Calculations on AgZnGaS3 (space group Cm) with strained cells' levels (r²SCAN, without spin-orbit coupling) yield a hole deformation potential of 2.2 eV.

Calculations on HgIn4P4S (space group R3m) with strained cells' levels (r²SCAN, without spin-orbit coupling) yield a hole deformation potential of 2.1 eV.

With strained cells' levels (r²SCAN, without spin-orbit coupling), we obtain for BaSbSe2F (space group P-1) a hole deformation potential of 0.4 eV.

With strained cells' levels (r²SCAN, without spin-orbit coupling), we obtain for Bi2GeTe4 (space group R-3m) a hole deformation potential of 4.8 eV.

With strained cells' levels (r²SCAN, without spin-orbit coupling), we obtain for PdSnS (space group P213) (temperature: 600, bands: hse06, carriers: holes, doping: 19) a hole deformation potential of 2.2 eV.